{"formula": "ZrNb2C3", "sg": "I4/mmm", "xc": "r2SCAN meta-GGA", "formation energy [eV per atom]": -0.75}
{"formula": "Al3Ni2", "sg": "Immm", "xc": "HSE06 hybrid DFT", "remark": "doubtful: it relaxed to a cell whose proportions differ from the given one's by over 8%", "formation energy [eV per atom]": -0.40, "measured": "Al3Ni2 (P-3m1): formation enthalpy = -282.42 kJ/mol (298 K)"}
{"formula": "Ca3MgPt3", "sg": "Cmcm", "xc": "r2SCAN meta-GGA", "formation energy [eV per atom]": -0.95}
{"formula": "Fe5Al", "sg": "Cmmm", "xc": "r2SCAN meta-GGA", "formation energy [eV per atom]": -0.10}
{"formula": "Ni2RhPt5", "sg": "Pbam", "xc": "r2SCAN meta-GGA", "formation energy [eV per atom]": -0.08}
{"formula": "TaGe38Sb7I8", "sg": "R3", "xc": "HSEsol", "formation energy [eV per atom]": -0.04}
{"formula": "AuInS2", "sg": "P42/m", "xc": "HSE06 hybrid DFT", "formation energy [eV per atom]": -0.46}
{"formula": "Ge3Sn2SiN8", "sg": "Pm", "xc": "PET-MAD-S 1.6 (machine-learned potential)", "formation energy [eV per atom]": -0.16}